Computed values

crystal; symmetry; functional; result
In3GaSbAs3; R3m; GAM; "cell volume V (hexagonal axes) 747.2 Å³; number of formula units Z 3; volume per atom 31.13 Å³"
Sn2PtFeNb2; I-42d, tetragonal; GGA-PBEsol; cell volume V (Z = 4) 445.7 Å³
BiMg3Sb; P3m1, trigonal; r²SCAN; cell volume V (Z = 1) 135.1 Å³
Ge2SnN4; Pm, monoclinic; PET-OMat-S (machine-learned potential); "volume of the unit cell 196.5 Å³; number of formula units Z 2"
L12 Pt3Cr; Pm-3m, cubic; r²SCAN; "unit cell volume 59.13 Å³; number of atoms in the cell 4"
Zn2MgSeTe2; Imm2, orthorhombic; r²SCAN+D3(BJ)-ATM+SOC; conventional cell volume (12 atoms) 331.5 Å³
TaNbMn4; Amm2; GGA-PBE; unit-cell volume (24 atoms) 318.5 Å³
Na5H4F; C2/m, monoclinic; HSE; volume of the conventional unit cell (20 atoms) 270.5 Å³